Calculated properties

Compound, Symmetry, Case, Theory, Remark, Result
TiP2O6F2, P-3m1, -, rVV10, -, lowest optical phonon frequency at Γ (imaginary shown as negative) -56.21 cm-1
Sr2NiIrIn4, Amm2, -, r²SCAN, -, DOS at EF 0.47 per eV per atom
ZnTi3N2(10-12), P6_3/mmc, -, r²SCAN, -, γ_surf 1.98 J/m^2
monoclinic Pd5B2(100)/cubic gallium arsenide (110) interface, -, -, r2SCAN+rVV10 with HSE06 band edges, this method failed a lab check: a barrier's change between two metals on one substrate, n-type SBH 0.76 eV; p-type SBH 0.54 eV
HfTi4Ta4W, P4/m, non-spin-polarized, r²SCAN, -, formation enthalpy 0.07 eV atom⁻¹
Mn5Rh6Sn, Immm, -, r²SCAN, -, shortest Mn–Rh bond length 2.62 angstrom; shortest Rh–Sn bond length 2.68 angstrom
ZrIn5, P4/mmm, -, r²SCAN, -, worst-axis ρ0λ 16.0 ×10⁻¹⁶ Ω m²
WMo7, R-3m, -, r²SCAN, -, volume per atom 15.7 Å3/atom